{"formula": "Ag", "sg": "Fm-3m", "xc": "r2SCAN", "unit-cell volume (4 atoms) [Å³]": 69.15}
{"formula": "HfPdSi", "sg": "P-6m2, No. 187", "xc": "PBEsol", "unit cell volume (Z = 1) [Å³]": 47.87, "volume per atom [Å³]": 15.96}
{"formula": "CsBiSiS4", "sg": "P21/c", "xc": "r2SCAN", "unit-cell volume (Z = 4) [Å³]": 817.9, "volume per atom [Å³]": 29.21}
{"formula": "Mg2ZnO3", "sg": "Immm, No. 71", "xc": "PBEsol", "cell volume (12 atoms) [Å³]": 113.7}
{"formula": "SnTa2Se4", "sg": "R-3m, No. 166", "xc": "optB86b-vdW", "unit cell volume (hexagonal axes) [Å³]": 475.6, "number of atoms in the cell": 21, "volume per atom [Å³]": 22.65}
{"formula": "ScCo3B2", "sg": "P6/mmm, No. 191", "xc": "PET-MAD-S 1.6 (machine-learned potential)", "cell volume V [Å³]": 60.02, "number of atoms in the cell": 6, "volume per atom [Å³]": 10.00}
{"formula": "BiGaO3", "sg": "R3c, No. 161", "xc": "PBEsol", "volume of the unit cell (hexagonal axes) [Å³]": 361.1, "number of formula units Z": 6, "volume per atom [Å³]": 12.04}
{"formula": "TaGe", "sg": "F-43m, No. 216", "xc": "PBE", "volume of the conventional unit cell (8 atoms) [Å³]": 201.4}
{"formula": "V3MoO6", "sg": "R3, No. 146", "xc": "r2SCAN", "remark": "doubtful", "volume of the unit cell (hexagonal axes, Z = 3) [Å³]": 308.0, "volume per atom [Å³]": 10.27}
{"formula": "In4Se3", "sg": "Pnnm", "xc": "PET-MAD-S 1.6 (machine-learned potential)", "conventional cell volume (Z = 4) [Å³]": 793.6, "volume per atom [Å³]": 28.34}
{"formula": "Hf3Ta4TiSi4", "sg": "Amm2", "xc": "r2SCAN", "unit cell volume [Å³]": 402.5, "number of formula units Z": 2, "volume per atom [Å³]": 16.77}
{"formula": "TaHfInC", "sg": "P-6m2, No. 187", "xc": "r2SCAN", "unit cell volume [Å³]": 130.9, "number of formula units Z": 2}